First-principles data

HSE06 + spin-orbit coupling gives GaGeTe (R-3m) a undoped Seebeck coefficient with scattering by density of states (600 K) of 455 μV/K and a undoped Seebeck coefficient with scattering by density of states (900 K) of 278 μV/K.
r2SCAN meta-GGA predicts that monoclinic Sc₃GaO (C2/m) has an electrons per atom (filled shells, Sc 3d) of 1.7, a band centre from the Fermi level (filled shells, Sc 3d) of -2.00 eV, an electrons per atom (filled shells, Ga 4s) of 1.3, a band centre from the Fermi level (filled shells, Ga 4s) of -6.46 eV, an electrons per atom (filled shells, Ga 4p) of 2.8 and a band centre from the Fermi level (filled shells, Ga 4p) of -1.89 eV.
HSE06 + spin-orbit coupling gives holes in ZrBeSi (P63/mmc) a Seebeck coefficient at 600 K (doping 1e+18 per cm³) of -16 μV/K, a Seebeck coefficient at 600 K (doping 1e+19 per cm³) of -15 μV/K, a Seebeck coefficient at 600 K (doping 1e+20 per cm³) of -8 μV/K and a Seebeck coefficient at 600 K (doping 1e+21 per cm³) of 43 μV/K.
r2SCAN meta-GGA predicts that the (010) surface of PbSn5Te6 (C2/m) (20.1 Å film) has a surface energy of 0.29 J/m².
r2SCAN meta-GGA gives orthorhombic RhPt₃Zn (Cmcm) a nearest neighbours (Pt–Zn) of 2.68 Å and a nearest neighbours (Rh–Pt) of 2.70 Å.
HSE06 hybrid DFT gives hexagonal Lu₃(SeO₃)₄F (P6₃) a calculated band gap of 6.25 eV.
r2SCAN meta-GGA gives CaLaMgAl2Si3O12(OH) (P21/m) an energy above hull of 0.0 meV/atom, a cohesive energy of 6.27 eV/atom and a density of 3.93 g/cm³.
r2SCAN meta-GGA gives tetragonal Na₅Nd₄Si₄O₁₆F (I-4) (remark: signs depend on the cell's orientation) an ions' part of the Pockels coefficient (r63) of 0.34 pm/V, an ions' part of the Pockels coefficient (r41) of 0.20 pm/V, an ions' part of the Pockels coefficient (r13) of -0.03 pm/V and an ions' part of the Pockels coefficient (r51) of -0.06 pm/V.
r2SCAN meta-GGA gives the CaBe2Ge2-type LaPt₂Ge₂ (1 0 1) surface (outermost layer 2 La, subsurface PtGe) a work function of 2.17 eV.
DFT (PBEsol) predicts that tetragonal LuScIn (P4/nmm) (using the LaScIn cell parameters) (remark: doubtful) has a resistivity at 300 K of 202.8 μΩ cm.
a learned potential gives amorphous Si₀.₅₄Sr₀.₃₇Y₀.₀₉O₀.₈₀₉N₀.₅₁₇ a density of 3.733 g/cm³, a number density of 69.021 atoms/nm³ and a mean coordination of the cations of 5.291.
r²SCAN+U predicts that trigonal AgCoScCl₆ (P-31c) has a distance to the next valence band of its spin of 0.00 eV.
r2SCAN meta-GGA gives orthorhombic Sc₄AuGaO (Cmcm) an interband ε2 (3 eV) of 13 and an interband ε2 (5 eV) of 6.3.
r²SCAN with HSE06's shift gives amorphous Sb40Se31Te29 (remark: a learned potential made the glass) a refractive index at 1550 nm of 4.249.
r²SCAN shifted to the HSE06 gap gives LaAl2B28 (P1) a refractive index at long wavelengths of 3.75, an electronic permittivity of 14.1, a refractive index at 589 nm of 3.18, a birefringence at long wavelengths of 0.703, a birefringence at 589 nm of 0.437 and an onset of direct absorption at 1 per μm of 0.48 eV.
r2SCAN meta-GGA gives tetragonal CaLa₂MgCo (P4/mmm) a states at the Fermi level of 0.75 per eV per atom.
r2SCAN meta-GGA gives CoAuS2 (P63/mmc) (at 600 K) a lattice thermal conductivity within one 100 nm grain (a) of 11 W/(m K), a lattice thermal conductivity within one 100 nm grain (b) of 11 W/(m K) and a lattice thermal conductivity within one 100 nm grain (c) of 6.8 W/(m K).
r2SCAN meta-GGA predicts that the orthorhombic ZnSi₂O₅ (0 1 0) surface (Cccm) has a surface energy of 0.79 J/m².
r2SCAN meta-GGA gives hexagonal ScMn₆Ge₆ (P6/mmm) a log moment slope with log volume of 0.98 and a hydrostatic bulk modulus of 139 GPa.
r2SCAN meta-GGA predicts that cubic MgIrPtIn (F-43m) has a states at the Fermi level of 0.47 per eV per atom.
HSE06 hybrid DFT gives rhombohedral NiIn₂TiO₆ (R3) a calculated least direct gap of 3.91 eV.
r2SCAN meta-GGA predicts that rhombohedral MgCd₄Se₅ (R3m) (remark: signs depend on the cell's orientation) has a second-harmonic coefficient (d33) of -25.5 pm/V, a second-harmonic coefficient (d22) of 21.1 pm/V and a second-harmonic coefficient (d31) of 13.2 pm/V.
mBEEF predicts that rhombohedral TaWTi₃C₅ (R3m) has a density of states within about 0.2 eV of the Fermi level of 0.292 states/eV per atom.
r²SCAN+U predicts that Cu3ZnF7 (R3m) has a field gradient Vzz (Cu) of 20.1 ×10²¹ V/m², a field gradient's asymmetry (Cu) of 0.06, a quadrupole coupling size (Cu) of 107 MHz, a highest NQR line (Cu) of 53.5 MHz, a field gradient Vzz (Zn) of 7.59 ×10²¹ V/m² and a field gradient's asymmetry (Zn) of 0.00.